{"compound": "Al3 Mn2", "space_group": "P-1", "method": "r2SCAN", "remark": "metallic, and in good metals electrons carry most of the heat", "Pugh's ratio B/G": 1.23, "longitudinal sound velocity [km/s]": 6.68, "transverse elastic wave velocity v_t [km/s]": 4.17, "average elastic wave velocity v_m [km/s]": 4.59, "Debye temperature T_D [K]": 566, "κ_ph,min [W/(m K)]": 1.4}
{"compound": "CoNi3Al4", "space_group": "P4/mmm", "method": "r2SCAN", "remark": "metallic, and in good metals electrons carry most of the heat", "Pugh's ratio B/G": 1.87, "longitudinal sound velocity [km/s]": 7.05, "transverse elastic wave velocity v_t [km/s]": 3.94, "average elastic wave velocity v_m [km/s]": 4.38, "Debye temperature T_D [K]": 576, "κ_ph,min [W/(m K)]": 1.6}
{"compound": "C1 Co2 Ru1 Zn1", "space_group": "P4/mmm", "method": "r2SCAN", "remark": "metallic, and in good metals electrons carry most of the heat", "Pugh's ratio B/G": 2.22, "longitudinal sound velocity [km/s]": 6.27, "transverse elastic wave velocity v_t [km/s]": 3.33, "average elastic wave velocity v_m [km/s]": 3.72, "Debye temperature T_D [K]": 494, "κ_ph,min [W/(m K)]": 1.4}
{"compound": "Ba6PtAg", "space_group": "P-31c", "method": "r2SCAN", "remark": "metallic, and in good metals electrons carry most of the heat", "Pugh's ratio B/G": 1.97, "longitudinal sound velocity [km/s]": 2.20, "transverse elastic wave velocity v_t [km/s]": 1.21, "average elastic wave velocity v_m [km/s]": 1.35, "Debye temperature T_D [K]": 107, "κ_ph,min [W/(m K)]": 0.18}
{"compound": "Ga2 Pt2 Y1", "space_group": "P4/nmm", "method": "r2SCAN", "remark": "metallic, and in good metals electrons carry most of the heat", "Pugh's ratio B/G": 5.32, "longitudinal sound velocity [km/s]": 4.00, "transverse elastic wave velocity v_t [km/s]": 1.55, "average elastic wave velocity v_m [km/s]": 1.76, "Debye temperature T_D [K]": 199, "κ_ph,min [W/(m K)]": 0.57}
{"compound": "BaSr5", "space_group": "P-62m", "method": "r2SCAN", "remark": "metallic, and in good metals electrons carry most of the heat", "Pugh's ratio B/G": 1.50, "longitudinal sound velocity [km/s]": 2.80, "transverse elastic wave velocity v_t [km/s]": 1.66, "average elastic wave velocity v_m [km/s]": 1.84, "Debye temperature T_D [K]": 142, "κ_ph,min [W/(m K)]": 0.23}
{"compound": "Mg3ScS4", "space_group": "Cmmm", "method": "r2SCAN", "remark": "metallic, and in good metals electrons carry most of the heat", "Pugh's ratio B/G": 1.50, "longitudinal sound velocity [km/s]": 7.09, "transverse elastic wave velocity v_t [km/s]": 4.22, "average elastic wave velocity v_m [km/s]": 4.67, "Debye temperature T_D [K]": 532, "κ_ph,min [W/(m K)]": 1.3}
{"compound": "Cr1 La1 Mn1 O8 Sr3", "space_group": "Amm2", "method": "r2SCAN+U", "Pugh's ratio B/G": 1.68, "longitudinal sound velocity [km/s]": 6.75, "transverse elastic wave velocity v_t [km/s]": 3.89, "average elastic wave velocity v_m [km/s]": 4.32, "Debye temperature T_D [K]": 546, "κ_ph,min [W/(m K)]": 1.5}
{"compound": "Fe3TeO8", "space_group": "P2", "method": "r2SCAN+U", "Pugh's ratio B/G": 2.45, "longitudinal sound velocity [km/s]": 7.26, "transverse elastic wave velocity v_t [km/s]": 3.73, "average elastic wave velocity v_m [km/s]": 4.18, "Debye temperature T_D [K]": 569, "κ_ph,min [W/(m K)]": 1.7}
{"compound": "Ni2HfSnO6", "space_group": "R3", "method": "r2SCAN+U", "Pugh's ratio B/G": 2.17, "longitudinal sound velocity [km/s]": 6.44, "transverse elastic wave velocity v_t [km/s]": 3.44, "average elastic wave velocity v_m [km/s]": 3.85, "Debye temperature T_D [K]": 513, "κ_ph,min [W/(m K)]": 1.5}
{"compound": "Al3 Cr1 O6", "space_group": "Pc", "method": "r2SCAN+U", "Pugh's ratio B/G": 1.65, "longitudinal sound velocity [km/s]": 10.2, "transverse elastic wave velocity v_t [km/s]": 5.93, "average elastic wave velocity v_m [km/s]": 6.58, "Debye temperature T_D [K]": 948, "κ_ph,min [W/(m K)]": 2.9}
{"compound": "Al1 Cr3 Se8 Zn2", "space_group": "R-3m", "method": "r2SCAN", "Pugh's ratio B/G": 2.00, "longitudinal sound velocity [km/s]": 4.91, "transverse elastic wave velocity v_t [km/s]": 2.69, "average elastic wave velocity v_m [km/s]": 3.00, "Debye temperature T_D [K]": 324, "κ_ph,min [W/(m K)]": 0.75}
{"compound": "Ag1 Pt6 Sb1", "space_group": "Fm-3m", "method": "r2SCAN", "remark": "metallic, and in good metals electrons carry most of the heat", "Pugh's ratio B/G": 4.13, "longitudinal sound velocity [km/s]": 4.00, "transverse elastic wave velocity v_t [km/s]": 1.71, "average elastic wave velocity v_m [km/s]": 1.93, "Debye temperature T_D [K]": 228, "κ_ph,min [W/(m K)]": 0.65}
{"compound": "Rh4Ir", "space_group": "I4/m", "method": "r2SCAN", "remark": "metallic, and in good metals electrons carry most of the heat", "Pugh's ratio B/G": 1.70, "longitudinal sound velocity [km/s]": 6.10, "transverse elastic wave velocity v_t [km/s]": 3.50, "average elastic wave velocity v_m [km/s]": 3.89, "Debye temperature T_D [K]": 482, "κ_ph,min [W/(m K)]": 1.3}
{"compound": "Ag1 F6 Mg1", "space_group": "P-31c", "method": "r2SCAN", "Pugh's ratio B/G": 1.67, "longitudinal sound velocity [km/s]": 4.41, "transverse elastic wave velocity v_t [km/s]": 2.54, "average elastic wave velocity v_m [km/s]": 2.82, "Debye temperature T_D [K]": 365, "κ_ph,min [W/(m K)]": 1.0}
{"compound": "Ag1 Ga2 Sc2", "space_group": "P4/mbm", "method": "r2SCAN", "remark": "metallic, and in good metals electrons carry most of the heat", "Pugh's ratio B/G": 1.62, "longitudinal sound velocity [km/s]": 5.25, "transverse elastic wave velocity v_t [km/s]": 3.06, "average elastic wave velocity v_m [km/s]": 3.39, "Debye temperature T_D [K]": 379, "κ_ph,min [W/(m K)]": 0.89}
{"compound": "As1 Sb1 Sn1 Zn1", "space_group": "I2_12_12_1", "method": "r2SCAN+rVV10", "Pugh's ratio B/G": 1.86, "longitudinal sound velocity [km/s]": 4.12, "transverse elastic wave velocity v_t [km/s]": 2.31, "average elastic wave velocity v_m [km/s]": 2.57, "Debye temperature T_D [K]": 252, "κ_ph,min [W/(m K)]": 0.53}
{"compound": "As3 Ca2 In1 Pd4", "space_group": "P-4m2", "method": "r2SCAN", "remark": "metallic, and in good metals electrons carry most of the heat", "Pugh's ratio B/G": 3.68, "longitudinal sound velocity [km/s]": 4.26, "transverse elastic wave velocity v_t [km/s]": 1.90, "average elastic wave velocity v_m [km/s]": 2.15, "Debye temperature T_D [K]": 237, "κ_ph,min [W/(m K)]": 0.62}
{"compound": "O7 Sn2 Ti2 Zn1", "space_group": "C2/c", "method": "r2SCAN+rVV10", "Pugh's ratio B/G": 1.93, "longitudinal sound velocity [km/s]": 3.54, "transverse elastic wave velocity v_t [km/s]": 1.96, "average elastic wave velocity v_m [km/s]": 2.19, "Debye temperature T_D [K]": 260, "κ_ph,min [W/(m K)]": 0.66}
{"compound": "Ge3 La1 Sc1", "space_group": "P6_3/mmc", "method": "r2SCAN", "remark": "metallic, and in good metals electrons carry most of the heat", "Pugh's ratio B/G": 1.66, "longitudinal sound velocity [km/s]": 4.92, "transverse elastic wave velocity v_t [km/s]": 2.84, "average elastic wave velocity v_m [km/s]": 3.16, "Debye temperature T_D [K]": 334, "κ_ph,min [W/(m K)]": 0.75}
{"compound": "Pd1 Ti5", "space_group": "P4/mmm", "method": "r2SCAN", "remark": "metallic, and in good metals electrons carry most of the heat", "Pugh's ratio B/G": 3.34, "longitudinal sound velocity [km/s]": 5.35, "transverse elastic wave velocity v_t [km/s]": 2.47, "average elastic wave velocity v_m [km/s]": 2.79, "Debye temperature T_D [K]": 324, "κ_ph,min [W/(m K)]": 0.88}
{"compound": "Mn1 Se3 Zn2", "space_group": "Cc", "method": "r2SCAN", "Pugh's ratio B/G": 2.58, "longitudinal sound velocity [km/s]": 4.30, "transverse elastic wave velocity v_t [km/s]": 2.17, "average elastic wave velocity v_m [km/s]": 2.44, "Debye temperature T_D [K]": 253, "κ_ph,min [W/(m K)]": 0.59}
{"compound": "SrCaMgAsP", "space_group": "Cmc21", "method": "r2SCAN+rVV10", "Pugh's ratio B/G": 1.49, "longitudinal sound velocity [km/s]": 5.22, "transverse elastic wave velocity v_t [km/s]": 3.11, "average elastic wave velocity v_m [km/s]": 3.44, "Debye temperature T_D [K]": 347, "κ_ph,min [W/(m K)]": 0.73}
{"compound": "Sr2Ge (distrontium germanide)", "space_group": "Fm-3m", "method": "r2SCAN", "Pugh's ratio B/G": 1.55, "longitudinal sound velocity [km/s]": 3.90, "transverse elastic wave velocity v_t [km/s]": 2.30, "average elastic wave velocity v_m [km/s]": 2.54, "Debye temperature T_D [K]": 227, "κ_ph,min [W/(m K)]": 0.42}
{"compound": "Au1 Ga2 La1 Mg1", "space_group": "Imm2", "method": "r2SCAN", "remark": "metallic, and in good metals electrons carry most of the heat", "Pugh's ratio B/G": 1.93, "longitudinal sound velocity [km/s]": 4.13, "transverse elastic wave velocity v_t [km/s]": 2.29, "average elastic wave velocity v_m [km/s]": 2.55, "Debye temperature T_D [K]": 273, "κ_ph,min [W/(m K)]": 0.63}
{"compound": "Ca6InGa", "space_group": "I4/mmm", "method": "r2SCAN", "remark": "metallic, and in good metals electrons carry most of the heat", "Pugh's ratio B/G": 1.50, "longitudinal sound velocity [km/s]": 4.27, "transverse elastic wave velocity v_t [km/s]": 2.53, "average elastic wave velocity v_m [km/s]": 2.81, "Debye temperature T_D [K]": 256, "κ_ph,min [W/(m K)]": 0.49}
{"compound": "Ca3 Ga4 In2", "space_group": "P3m1", "method": "r2SCAN", "remark": "metallic, and in good metals electrons carry most of the heat", "Pugh's ratio B/G": 1.27, "longitudinal sound velocity [km/s]": 4.55, "transverse elastic wave velocity v_t [km/s]": 2.82, "average elastic wave velocity v_m [km/s]": 3.11, "Debye temperature T_D [K]": 326, "κ_ph,min [W/(m K)]": 0.70}
{"compound": "C4 Ni13 Y4", "space_group": "Cmmm", "method": "r2SCAN", "remark": "metallic, and in good metals electrons carry most of the heat", "Pugh's ratio B/G": 2.43, "longitudinal sound velocity [km/s]": 6.02, "transverse elastic wave velocity v_t [km/s]": 3.11, "average elastic wave velocity v_m [km/s]": 3.48, "Debye temperature T_D [K]": 444, "κ_ph,min [W/(m K)]": 1.3}
{"compound": "Ba5SiO4Br6 (barium bromosilicate)", "space_group": "C2/c", "method": "r2SCAN+rVV10", "Pugh's ratio B/G": 2.03, "longitudinal sound velocity [km/s]": 3.54, "transverse elastic wave velocity v_t [km/s]": 1.93, "average elastic wave velocity v_m [km/s]": 2.15, "Debye temperature T_D [K]": 214, "κ_ph,min [W/(m K)]": 0.46}
{"compound": "Sc4MgPdAl2", "space_group": "R-3m", "method": "r2SCAN", "remark": "metallic, and in good metals electrons carry most of the heat", "Pugh's ratio B/G": 1.83, "longitudinal sound velocity [km/s]": 6.03, "transverse elastic wave velocity v_t [km/s]": 3.39, "average elastic wave velocity v_m [km/s]": 3.77, "Debye temperature T_D [K]": 415, "κ_ph,min [W/(m K)]": 0.97}
{"compound": "Co1 Ga2 Ir2 Mn2 V1", "space_group": "P-4m2", "method": "r2SCAN", "remark": "metallic, and in good metals electrons carry most of the heat", "Pugh's ratio B/G": 2.14, "longitudinal sound velocity [km/s]": 5.08, "transverse elastic wave velocity v_t [km/s]": 2.72, "average elastic wave velocity v_m [km/s]": 3.04, "Debye temperature T_D [K]": 381, "κ_ph,min [W/(m K)]": 1.0}
{"compound": "F1 K3 O4 Se1", "space_group": "I4/mcm", "method": "r2SCAN", "Pugh's ratio B/G": 1.68, "longitudinal sound velocity [km/s]": 4.35, "transverse elastic wave velocity v_t [km/s]": 2.51, "average elastic wave velocity v_m [km/s]": 2.78, "Debye temperature T_D [K]": 323, "κ_ph,min [W/(m K)]": 0.79}